vdW-DF3-opt2 run on CsGdZnTe3 [Cmcm] finished: spin moment of Gd = 6.89 μB
r2SCAN0 run on GdAl2 [Fd-3m] finished: spin moment of Gd = 7.36 μB
BEEF-vdW run on cubic Laves phase GdIr2 finished: spin moment of Gd = 6.98 μB